With SCAN, we obtain for orthorhombic BCNi$_2$ (Amm2) (superlattice with 1/1 periodicity) a formation energy from the elements of 0.15 eV per atom. With r²SCAN, we obtain for hexagonal SrNiPt intermetallic (P$\bar{6}$m2) a formation energy from the elements of -0.50 eV per atom. With PBEsol, we obtain for HfPb2GeO8 (Cmm2) a formation energy from the elements of -1.77 eV per atom. With r2SCAN+rVV10, we obtain for monoclinic BrF$_3$O$_4$Sb$_4$ (P2$_1$/m) a formation energy from the elements of -1.73 eV per atom.